Calculated properties

| formula | symmetry | case | functional | result |
|---|---|---|---|---|
| pentacopper silicide | Cmmm, orthorhombic | - | r²SCAN | volume-specific absorption cross-section σ<sub>abs</sub>/V of a small sphere in H₂O (400–700 nm) 25 μm²/μm³; volume-specific absorption cross-section σ<sub>abs</sub>/V of a small sphere in H₂O (700–1350 nm) 1.7 μm²/μm³ |
| Ca2AlRhO5 | Cmc21 | - | r²SCAN | n (E ∥ a) 2.337; n (E ∥ b) 2.151; n<sub>c</sub> 2.006 |
| β-cadmium uranate | - | temp. 600 K | r²SCAN | frequency at 50% cumulative lattice thermal conductivity for 100 nm grains 70 cm⁻¹; frequency at 90% cumulative lattice thermal conductivity for 100 nm grains 422 cm⁻¹ |
| Ag1 Cd1 K1 Se2 | Cmme, orthorhombic | - | r2SCAN+rVV10 | ΔH<sub>f</sub> -0.8 eV per atom |
| C1 S5 Ta4 | C2/m, monoclinic | - | PET-OMAD-S (machine-learned potential) | ΔH<sub>f</sub> -1.1 eV per atom |
| Ga1 O1 Zr3 (130) | Cmcm, orthorhombic | outermost layer Ga, subsurface Zr | r²SCAN | perpendicular relaxation of the outermost gallium atoms away from the slab's central plane 0.10 Å |
| Br4 Ca1 Tl2 | Pbam, orthorhombic | - | r2SCAN+rVV10 shifted to the HSE06 gap | threshold energy for direct absorption of 1 per micrometer 3.77 eV; calculated excess of the optical onset over the energy gap 0.05 eV; threshold energy for direct absorption of 10 per micrometer 4.56 eV; coefficient of direct absorption for 589 nm light 0.00 per μm; limiting efficiency of a 0.5-micrometre-thick solar cell based on the direct absorption spectrum 0.3 % |
| Ag1 O8 W2 Y1 | P2/c, monoclinic | - | r²SCAN | O 2p orbital occupancy per atom 4.8; VBM-referenced center of mass of the occupied O 2p partial DOS -3.83 eV |
| Al1 Cr8 Hf1 Ta2 | P3m1, trigonal | - | r²SCAN | average interband dielectric loss factor ε″ over the 800–2500 nm band 53 |
| La2YbNiPt2Pb3 | Amm2 | - | r²SCAN | La-5d N(E<sub>F</sub>) per eV per La atom 0.40; La-4f N(E<sub>F</sub>) per eV per La atom 0.057; Yb-5d N(E<sub>F</sub>) per eV per Yb atom 0.26; Yb-4f N(E<sub>F</sub>) per eV per Yb atom 3.49; Ni-3d N(E<sub>F</sub>) per eV per Ni atom 0.44; Pt-5d N(E<sub>F</sub>) per eV per Pt atom 0.14 |
| Cs3RbAg2F9 | P-3m1 | - | r²SCAN | ΔH<sub>f</sub> -2.2 eV per atom |
| Cr1 O3 Sb1 | R-3, rhombohedral | - | r2SCAN+U+rVV10 | net spin moment 0.0 μ_B/atom |
| Mg8 Sr1 Zn4 | I4/mmm, tetragonal | - | r²SCAN | resistivity × MFP, worst axis 17.8 ×10⁻¹⁶ Ω m² |
| Br1 S1 V1 | I-4m2, tetragonal | - | r²SCAN | incompressibility 39 GPa |
| Al2 Ba1 O14 P4 | P-1, triclinic | - | r²SCAN | m<sub>e</sub>* 0.68 m0 |
| Rb2 S2 Se1 V1 | C2/m, monoclinic | - | HSE | calculated minimum direct band gap 2.16 eV; calculated E<sub>gap</sub> with SO coupling 1.98 eV |